Computed values

[r2SCAN+rVV10] Ni2Te4I (space group C2): unit cell volume = 731.9 Å³, number of formula units Z = 4, volume per atom = 26.14 Å³
[r2SCAN+rVV10] K₂Au₂S₃ (space group Cmcm): unit-cell volume = 734.4 Å³, number of formula units Z = 4